{"compound": "BeGa2O4", "space_group": "I-42d", "system": "temperature: 300", "method": "DFT (r2SCAN)", "c-axis lattice thermal conductivity at 300 K from the Boltzmann transport equation with r2SCAN [W m-1 K-1]": 25.65}
{"compound": "tetragonal BaMg6Si2As2", "space_group": "I4/mmm", "system": "temperature: 300", "method": "DFT (r2SCAN)", "c-axis lattice thermal conductivity at 300 K from the Boltzmann transport equation with r2SCAN [W m-1 K-1]": 0.54}
{"compound": "rhombohedral Sc25Pt4Au21Sn21Sb4", "space_group": "R3m", "system": "temperature: 300", "method": "r2SCAN+rVV10", "c-axis lattice thermal conductivity at 300 K from the Boltzmann transport equation with r2SCAN [W m-1 K-1]": 9.14}
{"compound": "cubic ruthenium zirconium germanide Ru2ZrGe", "space_group": "Fm-3m", "system": "temperature: 300", "method": "r2SCAN+rVV10", "c-axis lattice thermal conductivity at 300 K from the Boltzmann transport equation with r2SCAN [W m-1 K-1]": 19.62, "increase in lattice thermal conductivity on isotopic purification at 300 K (dispersion-corrected r2SCAN) [%]": 25.9}
{"compound": "monoclinic calcium neodymium tantalum oxide Ca2NdTaO6", "space_group": "P21", "system": "temperature: 300", "method": "DFT (r2SCAN)", "c-axis lattice thermal conductivity at 300 K from the Boltzmann transport equation with r2SCAN [W m-1 K-1]": 2.16}
{"compound": "monoclinic Be2GeSiP4", "space_group": "Pc", "system": "temperature: 300", "method": "DFT (r2SCAN)", "c-axis lattice thermal conductivity at 300 K from the Boltzmann transport equation with r2SCAN [W m-1 K-1]": 65.27}
{"compound": "cubic La2O3", "space_group": "Ia-3", "system": "temperature: 300", "method": "DFT (r2SCAN)", "c-axis lattice thermal conductivity at 300 K from the Boltzmann transport equation with r2SCAN [W m-1 K-1]": 6.47}
{"compound": "cubic Ta-Ni-Ga compound TaNiGa", "space_group": "F-43m", "system": "temperature: 300", "method": "DFT (r2SCAN)", "c-axis lattice thermal conductivity at 300 K from the Boltzmann transport equation with r2SCAN [W m-1 K-1]": 27.50}
{"compound": "vaterite-type TmBO3", "space_group": "C2/c", "system": "temperature: 300", "method": "DFT (r2SCAN)", "c-axis lattice thermal conductivity at 300 K from the Boltzmann transport equation with r2SCAN [W m-1 K-1]": 5.95}
{"compound": "Rb2HgZn2GeTe6", "space_group": "C2/c", "system": "temperature: 300", "method": "DFT (r2SCAN)", "c-axis lattice thermal conductivity at 300 K from the Boltzmann transport equation with r2SCAN [W m-1 K-1]": 0.21}
{"compound": "stalderite (TlCuZn2As2S6)", "system": "temperature: 300", "method": "DFT (r2SCAN)", "c-axis lattice thermal conductivity at 300 K from the Boltzmann transport equation with r2SCAN [W m-1 K-1]": 0.58}